{"compound": "MoLa2O6", "space_group": "No. 142", "system": "hole transport", "method": "r²SCAN+SOC", "Seebeck coefficient at 600 K and a carrier concentration of 1e+18 cm⁻³ [μV/K]": 810, "Seebeck coefficient at 600 K and a carrier concentration of 1e+19 cm⁻³ [μV/K]": 612, "Seebeck coefficient at 600 K and a carrier concentration of 1e+20 cm⁻³ [μV/K]": 413, "Seebeck coefficient at 600 K and a carrier concentration of 1e+21 cm⁻³ [μV/K]": 214}
{"compound": "baddeleyite (ZrO2)", "system": "K_i", "method": "HSE", "remark": "further charges may be stable", "ZPL (h⁺ capture at q = 0) [eV]": 4.80, "dFC (hole capture, initial charge state 0) [eV]": 0.68, "PL band maximum ħω_max for radiative capture of a VBM hole in charge state 0 [eV]": 4.12, "photoluminescence linewidth at 300 K for recombination of a valence-band hole with the defect in charge state 0 [eV]": 0.56}
{"compound": "Mg2V4O9", "space_group": "C2/c", "method": "r²SCAN", "magnetisation μ0M [T]": 0.47, "degree of spin polarisation at the Fermi energy [%]": 100}
{"compound": "Rh3Ca2P", "space_group": "No. 166", "method": "GGA-PBEsol", "density of states N(E) averaged over approximately EF ± 0.4 eV [states/eV per atom]": 0.505}
{"compound": "Hf3GeO8", "space_group": "No. 121", "method": "the Bethe-Salpeter equation (on r²SCAN's bands, from G0W0's gap)", "computed excitation energy of the lowest bright exciton (using the G0W0 quasiparticle gap) [eV]": 6.57}
{"compound": "TaTiO4", "space_group": "No. 109", "method": "r²SCAN+U", "site magnetic moment (max.) [Bohr magnetons]": 0.68, "magnetisation μ0M [T]": 0.00, "ferromagnetic stabilization energy relative to the lowest competing magnetic order [meV per magnetic atom]": -2}
{"compound": "D019 WCo3", "space_group": "P63/mmc", "system": "dilute P solute", "method": "r²SCAN", "remark": "it replaces Co", "heat of solution ΔH_sol at the solubility limit [eV]": 0.87, "solute-induced volume change [Å³ per solute atom]": 0.8}
{"compound": "Cu2Au3Zr3", "space_group": "No. 189", "method": "SevenNet-l3i5 (machine-learned potential)", "remark": "doubtful: it relaxed to a cell whose proportions differ from the given one's by over 8%", "average volume per atom [Å3/atom]": 18.4}
{"compound": "La8RhAg2", "space_group": "C2/m", "method": "r²SCAN", "width of the hyperbolic frequency range [eV]": 0.00, "mean ε2 over 800–2500 nm (interband only, no Drude term)": 50}
{"compound": "film of RbPrSe2(10-14) on ZnTe(110)", "method": "r²SCAN+rVV10", "interfacial work of separation [J/m²]": 0.420, "smallest cross-interface atomic separation [Å]": 2.50, "interface dipole potential step ΔV [eV]": -1.15}
{"compound": "Mg6Se5S", "space_group": "No. 12", "method": "r²SCAN", "pressure derivative of the band gap [meV/GPa]": 26.3, "computed hydrostatic deformation potential of the gap (dE_g/dlnV) [eV]": -1.79, "computed logarithmic volume derivative of the minimum direct bandgap [eV]": -2.24, "bulk modulus under hydrostatic loading [GPa]": 68.0}
{"compound": "C2Cl3N", "space_group": "No. 36", "system": "at p = 3 GPa", "method": "evGW0@r²SCAN", "computed electronic band gap [eV]": 7.96}